compound	space group	method	result
LaSc(BO3)2	R-3	DFT-HSE06	electronic permittivity 3.26; refractive index 1.81; birefringence 0.087; reflectance below the gap 0.083; electronic polarisability 12.1 Å³ per formula unit
Li3(TeO3)(OH)	P2_1/m	r2SCAN and r2SCAN+rVV10	electronic permittivity 2.91; ionic permittivity 2.99; refractive index 1.71; birefringence 0.069; reflectance below the gap 0.068; electronic polarisability 9.47 Å³ per formula unit
La2NiCoO6	R-3	DFT-HSE06	electronic permittivity 8.01; refractive index 2.83; birefringence 0.020; reflectance below the gap 0.228; electronic polarisability 19.2 Å³ per formula unit
Na3Th(PO4)(P2O7)	P-1	DFT-HSE06	electronic permittivity 2.65; refractive index 1.63; birefringence 0.024; reflectance below the gap 0.057; electronic polarisability 19.2 Å³ per formula unit